r2SCAN gives Y2MgCBi in P4/mmm a band centre from the Fermi level (filled shells, Bi 6p) of -3.54 eV.
PET-OMAD-S (machine-learned potential) predicts that Cd2AgZn in Pm has an energy of formation of -0.03 eV/atom.
r2SCAN+U shifted to the HSE06 gap gives BaMgNiF7 in P21/c a refractive index at long wavelengths of 1.59, an electronic permittivity of 2.52, a refractive index at 589 nm of 1.62, a birefringence at long wavelengths of 0.083, a birefringence at 589 nm of 0.095 and a Abbe number of 27.
r2SCAN+rVV10 gives P63/mmc Zr(0001) on Pm-3m ScPt3(100), fit 2 a work of separation of 5.54 J/m², a shortest distance across of 2.64 Å and a contact potential of -0.955 eV.
r2SCAN gives Co2Te5 in C2/c a site moments (Co) of 0.73 μB.
r2SCAN gives a (10-11)-oriented Ca6MnN5 surface in P63/mcm (top layer N, then Ca and MnN, from the bulk band edges) a surface ionization energy of 2.71 eV.
r2SCAN gives PaPu2Zn6 in R-3m a magnetisation of 0.87 T and a spin polarisation at Fermi level of 9 %.
r2SCAN gives Sc6IrAl3 in P21/m a nearest neighbours (Sc–Ir) of 2.69 Å and a nearest neighbours (Sc–Al) of 2.83 Å.
r2SCAN+rVV10 predicts that Rb3U3SnSe8 in R-3m has a net moment of 0.47 μB/atom.
r2SCAN predicts that Ag4Al3 in P-1 has a mean Bader basin volume (Ag) of 19.4 Å³ and a mean Bader basin volume (Al) of 12.4 Å³.
r2SCAN+SOC gives antifluorite magnesium plumbide (remark: The undoped crystal's own electrons and holes change the coefficient by 10 μV/K or more up to 10²⁰ per cm³ at 300 K, up to 10²⁰ at 600 K and up to 10²⁰ at 900 K, and the second set's often at heavier doping and lower temperature too. Those values, of which some even have their sign reversed, hang on the overlap, and on giving electrons and holes the same relaxation time. r2SCAN can close a real gap. HSE06 gives these bands no gap) a undoped Seebeck coefficient (300 K) of -61 μV/K, a undoped Seebeck coefficient (600 K) of -76 μV/K and a undoped Seebeck coefficient (900 K) of -83 μV/K.
r2SCAN predicts that MgRu2O6 in P321 (at 300 K) has a frequency below which heat is carried in 100 nm grains (50%) of 111 cm-1 and a frequency below which heat is carried in 100 nm grains (90%) of 234 cm-1.
r2SCAN predicts that TiV5Pd2 in P-4m2 has a colour CIELAB (L*) of 85, a colour CIELAB (a*) of -1, a colour CIELAB (b*) of 6 and a colour CIELAB (C*) of 6.
r2SCAN gives Zn2MnAl3S8 in R-3m (evaluated at temperature T = 600 K) a median free path (heat carriers) of 34 nm, a median speed (heat carriers) of 3.7 km/s and a median lifetime (heat carriers) of 8.6 ps.
r2SCAN predicts that Y3PdGa3Si2 in P-62m has a nearest neighbours (Ga–Si) of 2.67 Å, a nearest neighbours (Pd–Ga) of 2.69 Å and a nearest neighbours (Y–Pd) of 2.86 Å.
r2SCAN+rVV10 gives a (112)-oriented In2AsP surface in P-4m2 a surface ionization energy of 5.24 eV.
r2SCAN+rVV10 predicts that C7H8CuIN2O2 in P-1 has a calculated least direct gap with spin-orbit coupling of 1.33 eV.
r2SCAN+U gives U2Cm3O10 in Cm a calculated least direct gap of 1.05 eV and a calculated band gap with spin-orbit coupling of 0.49 eV.
r2SCAN predicts that Cu3Zn3In in I4mm has a root-mean-square Fermi velocity of 13.60 10⁵ m/s.
r2SCAN+rVV10 shifted to the HSE06 gap gives RbK2GeSe3 in C2/m a refractive index at 589 nm (at 50° from c) of 2.19, a refractive index at 589 nm (along b) of 2.21 and a refractive index at 589 nm (at 25° from a) of 2.25.
r2SCAN gives La2Pd3Sn4Ge in P-4m2 a permittivity at 633 nm (ε1) of -3.2 and a permittivity at 633 nm (ε2) of 18.
r2SCAN+rVV10 gives (NH4)2C6O8N6 in C2/m a mean Bader basin volume (C) of 8.4 Å³, a mean Bader basin volume (H) of 2.5 Å³, a mean Bader basin volume (O) of 14.8 Å³ and a mean Bader basin volume (N) of 10.7 Å³.
r2SCAN+rVV10 and r2SCAN gives CuBe2GaTe4 in I-42m an electron Frohlich coupling of 0.207, an electron polaron binding of 7.6 meV, an electron polaron mass of 0.35 m_e, a hole Frohlich coupling of 0.223, a hole polaron binding of 8.2 meV and a hole polaron mass of 0.37 m_e.
HSE06 predicts that WAlO4 in Cmmm (uniaxial strain ε = +1.5% along [010]) has a calculated band gap of 0.00 eV.